{"compound": "As2O4Zn", "space_group": "Pnma", "method": "r²SCAN+rVV10", "magnetic moment [μB/formula unit]": 0.00}
{"compound": "Mn2Mo", "space_group": "I4/mmm", "method": "r2SCAN", "remark": "doubtful; another spin order may be lower", "net moment [μB/formula unit]": 4.98}
{"compound": "fluorite-type Al2Cu", "space_group": "Fm-3m", "method": "PBE", "total magnetic moment [μB/formula unit]": 0.00}
{"compound": "Co2Rh3Ti3", "space_group": "Pbam", "method": "PBE", "magnetic moment [μB/formula unit]": 0.00}
{"compound": "MnNi6Pd", "space_group": "P-6m2", "method": "OFR2", "remark": "another spin order may be lower", "total spin moment [μB per formula unit]": 7.66}
{"compound": "CoPd", "space_group": "Pm-3m", "method": "AM05", "remark": "other calculations of this phase find no net moment", "magnetic moment per formula unit [μB]": 2.21}
{"compound": "MnGa2O4", "space_group": "Fd-3m", "method": "HSEsol", "net moment [μB/formula unit]": 0.00}
{"compound": "MnW3", "space_group": "Fm-3m", "method": "r2SCAN", "net moment [μB/formula unit]": 1.78}
{"compound": "W3Sn2", "space_group": "P4/mmm", "method": "r2SCAN", "total moment μ_tot [μB per formula unit]": 0.00}
{"compound": "Co2Fe2HfY", "space_group": "Imm2", "method": "LDA", "remark": "another spin order may be lower", "magnetic moment [μB per formula unit]": 4.45}
{"compound": "C2CuN3", "space_group": "Cmcm", "method": "r²SCAN+rVV10", "total magnetic moment [μB per formula unit]": 0.00}
{"compound": "Se10SrY11Zn2", "space_group": "P4/nmm", "method": "r2SCAN", "net magnetic moment [μB/formula unit]": 0.00}
{"compound": "AsIrO4", "space_group": "I41md", "method": "PBEsol+SOC", "net magnetic moment [μB/formula unit]": 0.04}
{"compound": "DyFO", "space_group": "R-3m", "method": "r²SCANh", "remark": "4f moments left out", "magnetic moment [μB/formula unit]": 0.00}
{"compound": "CsNaSb6Th5", "space_group": "R3m", "method": "r²SCAN+rVV10", "magnetic moment per formula unit [μB]": 0.00}
{"compound": "Al8Cu4Nb", "space_group": "I4/mmm", "method": "r2SCAN", "magnetic moment [μB/formula unit]": 0.00}
{"compound": "FeO4V-IV", "method": "PBEsol", "remark": "not the ground state", "total moment μ_tot [μB per formula unit]": 4.94}
{"compound": "BaFeNbO6Pb", "space_group": "F-43m", "method": "PBEsol+SOC", "remark": "another spin order may be lower", "total magnetic moment per formula unit [μB]": 4.92}
{"compound": "CoMg2RhSb2", "space_group": "Ibam", "method": "r2SCAN", "magnetic moment per formula unit [μB]": 1.20}
{"compound": "BGdRu4Si3", "space_group": "P4/nmm", "method": "PBE", "total magnetic moment per formula unit [μB]": 6.99}
{"compound": "Cl8Fe2Pd", "space_group": "C2/m", "method": "r²SCAN+U+rVV10", "net moment m per formula unit [Bohr magnetons]": 0.00}
{"compound": "HgMnSe2", "space_group": "R-3m", "method": "PBEsol", "total spin moment [μB per formula unit]": 2.63}
{"compound": "BaGePt", "space_group": "I41md", "method": "PBE", "total spin moment [μB/formula unit]": 0.00}
{"compound": "GeO32Pt7S8", "space_group": "P-1", "method": "HSEsol", "total magnetic moment [μB/formula unit]": 0.00}